Crystal & System & Theory & Remark & Result \\
\hline
GaO glass (atomic ratio Ga:O = 40:60) & Ti at the Ga position (TiGa), mean of the individual site values & DFT-HSE06 & this method failed its lab check; a learned potential made the glass; only 1 of 6 sites gave a value & defect U_eff, charge state 0 1.09 eV \\
amorphous AlN & N vacancy, mean over sites & DFT-HSE06 & this method failed its lab check in oxides; a learned potential made the glass & defect U_eff, charge state +2 -0.21 eV; defect U_eff, charge state +1 2.11 eV \\
HfSiNO glass (atomic ratio Hf:Si:N:O = 18.2:18.2:18.2:45.5) & B at an interstitial site (B_i), mean of the individual site values & DFT-HSE06 & this method failed its lab check in oxides; a learned potential made the glass & defect U_eff, charge state +2 -1.19 eV \\
SiNO glass (atomic ratio Si:N:O = 40:40:20) & H at the N position (HN), mean of the individual site values & DFT-HSE06 & this method failed its lab check in oxides; a learned potential made the glass & defect U_eff, charge state +1 -0.09 eV; defect U_eff, charge state 0 2.88 eV \\